First-principles data

When Sm₃Co₄Ge₁₃ in Pm-3n is calculated with DFT (r2SCAN), the energy above hull is 84 meV/atom, the states at Fermi level is 0.29 per eV per atom, the unenhanced Sommerfeld coefficient is 13.6 mJ/(mol K²) and the density is 7.98 g/cm³.
When BaLaNi₄Si₂ in P-6m2 is calculated with DFT (r2SCAN), the energy above hull is 29 meV/atom, the cohesive energy is 4.78 eV/atom, the states at Fermi level is 0.65 per eV per atom, the unenhanced Sommerfeld coefficient is 12.24 mJ/(mol K²) and the density is 6.33 g/cm³.
We ran DFT (r2SCAN) on AgInSn3 in C2/m and found that its energy above hull is 169 meV/atom, its cohesive energy is 2.87 eV/atom, its states at Fermi level is 0.42 per eV per atom, its unenhanced Sommerfeld coefficient is 4.95 mJ/(mol K²), its density is 7.33 g/cm³ and its formation energy with spin-orbit coupling is 0.148 eV/atom.
We ran DFT (r2SCAN) on La₃Pd₂₀Ge₆ in Fm-3m and found that its energy above hull is 0.0 meV/atom, its cohesive energy is 4.71 eV/atom, its states at Fermi level is 0.38 per eV per atom, its unenhanced Sommerfeld coefficient is 25.8 mJ/(mol K²) and its density is 10.04 g/cm³.
When CaIrGaAl3 in Pmma is calculated with DFT (r2SCAN), the energy above hull is 95 meV/atom, the cohesive energy is 4.45 eV/atom, the states at Fermi level is 0.25 per eV per atom, the unenhanced Sommerfeld coefficient is 3.54 mJ/(mol K²), the density is 5.75 g/cm³ and the formation energy with spin-orbit coupling is -0.642 eV/atom.
We ran DFT (r2SCAN) on Ca8CuAg2 in Cm and found that its energy above hull is 90 meV/atom, its cohesive energy is 2.45 eV/atom, its states at Fermi level is 0.83 per eV per atom, its unenhanced Sommerfeld coefficient is 21.6 mJ/(mol K²) and its density is 2.69 g/cm³.
We ran DFT (r2SCAN) on Sc2Co4Ga3 in C2/m and found that its energy above hull is 54 meV/atom, its cohesive energy is 4.30 eV/atom, its states at Fermi level is 0.29 per eV per atom, its unenhanced Sommerfeld coefficient is 6.21 mJ/(mol K²) and its density is 7.12 g/cm³.
We ran DFT (r2SCAN) on YNi4Cu in P-6m2 and found that its energy above hull is 2 meV/atom, its cohesive energy is 4.71 eV/atom, its states at Fermi level is 0.80 per eV per atom, its unenhanced Sommerfeld coefficient is 11.34 mJ/(mol K²) and its density is 7.97 g/cm³.